Computed values

| Compound | Space group | Functional | Volume of the unit cell [Å³] | Number of formula units Z | Volume per atom [Å³] |
|---|---|---|---|---|---|
| Cd2Re2O7 | Fd-3m | r2SCAN meta-GGA | 1071 | 8 | 12.17 |